DFT results

HSE06 predicts that a configurationally random alloy of As<sub>2</sub>Te<sub>1.889</sub>Se<sub>1.111</sub> (C2/m, no. 12) has an energy of the lowest conduction band near the k-point (0.62, 0, −0.49) above the valence-band top of 0.84 eV, an energy of the lowest conduction band near the k-point (0.03, 0, 0.31) above the valence-band top of 0.85 eV, an energy of the lowest conduction band near the k-point (0.26, 0, −0.47) above the valence-band top of 0.91 eV and an energy gap to the conduction band edge at the zone-boundary point k = (1, 0, 0) of 0.99 eV. HSE06 predicts that a configurationally random alloy of La<sub>0.625</sub>Y<sub>0.375</sub>ScO<sub>3</sub> (Pnma, no. 62) has an energy of the lowest conduction band near the k-point (0.05, 0.04, 0.25) above the valence-band top of 6.03 eV and an energy gap to the conduction band edge at the zone-boundary point k = (0.5, 0, 0.5) of 6.39 eV.